First-principles data

compound  symmetry  functional  remark  result
HfSiC<sub>2</sub>  #115  r2SCAN  doubtful  ΔE<sub>f</sub> -0.1 eV per atom
B2 W<sub>0.5</sub>Mo<sub>0.5</sub>  #221  PBEsol  -  lattice parameter a 3.143 Å; calculated density 14.97 g/cm^3; average distance from each atom to its closest neighbor 2.722 Å